Q: What does G0W0 from HSE06 with spin-orbit coupling give for Hg2SnGeAs4 in I-4?
A: The E_inv (G0W0, negative for inverted bands) is -0.68 eV, the class margin from G₀W₀ quasiparticle energies is 0.19 eV and the persistent inversion energy in the single-shot GW approximation is -0.19 eV.